Calculated properties

| formula | symmetry | case | method | remark | result |
|---|---|---|---|---|---|
| quartz-type germanium(IV) oxide | - | H interstitial adjacent to F replacing O (H_i–F_O) | HSE | - | binding energy for neutral pair from neutral constituents (energy released on pairing) 2.57 eV |
| wurtzite gallium mononitride | - | Ga vacancy defect adjacent to O replacing N (Vac_Ga–O_N) | HSE | - | binding energy for (O_N–Vac_Ga)^+1 from O_N^+1 + Vac_Ga^0 (energy released on pairing) 1.17 eV; binding energy for (O_N–Vac_Ga)^0 from O_N^+1 + Vac_Ga^-1 (energy released on pairing) 1.75 eV; binding energy for (O_N–Vac_Ga)^-1 from O_N^+1 + Vac_Ga^-2 (energy released on pairing) 2.15 eV; binding energy for (O_N–Vac_Ga)^-2 from O_N^+1 + Vac_Ga^-3 (energy released on pairing) 2.52 eV |
| InGaZnO4 | P2/m | Ga on Zn's site next to Zn on Ga's site, an ordered alloy | r²SCAN | - | binding energy for (Ga_Zn–Zn_Ga)^0 from Ga_Zn^+1 + Zn_Ga^-1 (energy released on pairing) 0.51 eV |
| β-carborundum | - | Al replacing Si adjacent to Al replacing Si (Al_Si–Al_Si) | HSE | Al_Si(0) may not be converged | binding energy for p-type limit, EF = Ev (energy released on pairing) 0.01 eV; binding energy for neutral pair from neutral constituents (energy released on pairing) 0.01 eV |
| polar orthorhombic hafnium(IV) oxide | Pca2_1 | Sc replacing Hf adjacent to La replacing Hf (Sc_Hf–La_Hf) | HSE | the host may rearrange around La_Hf–Sc_Hf(0) | binding energy for (La_Hf–Sc_Hf)^0 from La_Hf^0 + Sc_Hf^0 (energy released on pairing) 1.07 eV |
| beta-gallium sesquioxide | - | Li replacing Ga adjacent to Be replacing Ga (Li_Ga–Be_Ga) | r²SCAN | - | binding energy for (Be_Ga–Li_Ga)^0 from Be_Ga^0 + Li_Ga^0 (energy released on pairing) 0.42 eV; binding energy for (Be_Ga–Li_Ga)^-1 from Be_Ga^-1 + Li_Ga^0 (energy released on pairing) 0.24 eV; binding energy for (Be_Ga–Li_Ga)^-2 from Be_Ga^-1 + Li_Ga^-1 (energy released on pairing) -0.03 eV; binding energy for (Be_Ga–Li_Ga)^-3 from Be_Ga^-1 + Li_Ga^-2 (energy released on pairing) -0.71 eV |
| α-quartz SiO2 | P3221 | Mg on Si's site next to Sn on Si's site | HSE | - | binding energy for EF = Ev + Eg/2 (energy released on pairing) 0.04 eV |
| 2H-WS2 | P63/mmc | O on S's site next to a vacancy of S | HSE | - | binding energy for (O_S–Vac_S)^0 from O_S^0 + Vac_S^0 (energy released on pairing) 0.04 eV; binding energy for (O_S–Vac_S)^-1 from O_S^0 + Vac_S^-1 (energy released on pairing) 0.05 eV |
| bixbyite diindium trioxide | - | Al replacing In adjacent to Al replacing In (Al_In–Al_In) | r²SCAN | - | binding energy for (Al_In–Al_In)^0 from Al_In^0 + Al_In^0 (energy released on pairing) -0.29 eV |
| HfZrO4 | Pc | Si on Hf's site next to Ta on Hf's site, an ordered alloy | PBE0 | some electrons of Si_Hf–Ta_Hf(-2) may be the host's own; some electrons of Si_Hf(-2) may be the host's own | binding energy for (Si_Hf–Ta_Hf)^-2 from Si_Hf^-2 + Ta_Hf^0 (energy released on pairing) 0.19 eV |
| β-trisilicon tetranitride | - | O interstitial adjacent to P replacing Si (O_i–P_Si) | PBE0 | - | binding energy for (P_Si–O_i)^+1 from P_Si^+1 + O_i^0 (energy released on pairing) -0.05 eV; binding energy for (P_Si–O_i)^0 from P_Si^+1 + O_i^-1 (energy released on pairing) 1.14 eV |
| monoclinic zirconium(IV) oxide | P2_1/c | Ta replacing Zr adjacent to Sc replacing Zr (Ta_Zr–Sc_Zr) | HSE | the host may rearrange around Sc_Zr(+1) | binding energy for Fermi level at the host's own trapped hole's level (energy released on pairing) -0.02 eV |
| C-type yttrium sesquioxide | - | Si replacing Y adjacent to Si replacing Y (Si_Y–Si_Y) | PBE0 | - | binding energy for (Si_Y–Si_Y)^+3 from Si_Y^+1 + Si_Y^+2 (energy released on pairing) 0.55 eV; binding energy for (Si_Y–Si_Y)^+2 from Si_Y^+1 + Si_Y^+1 (energy released on pairing) 0.69 eV |
| θ-aluminum(III) oxide | C2/m | Mg replacing Al adjacent to Mg replacing Al (Mg_Al–Mg_Al) | r²SCAN | - | binding energy for (Mg_Al–Mg_Al)^0 from Mg_Al^0 + Mg_Al^0 (energy released on pairing) -0.20 eV; binding energy for (Mg_Al–Mg_Al)^-1 from Mg_Al^-1 + Mg_Al^0 (energy released on pairing) -0.16 eV; binding energy for (Mg_Al–Mg_Al)^-2 from Mg_Al^-1 + Mg_Al^-1 (energy released on pairing) -0.58 eV |
| molybdenite (moly disulfide) | P6_3/mmc | Ti replacing Mo adjacent to P replacing S (Ti_Mo–P_S) | HSE | P_S–Ti_Mo(-3) may not be converged | binding energy for (P_S–Ti_Mo)^-3 from P_S^-1 + Ti_Mo^-2 (energy released on pairing) -1.33 eV |
| ZB gallium monoarsenide | - | Si replacing As adjacent to Se replacing As (Si_As–Se_As) | HSE | - | binding energy for (Se_As–Si_As)^0 from Se_As^+1 + Si_As^-1 (energy released on pairing) 0.29 eV |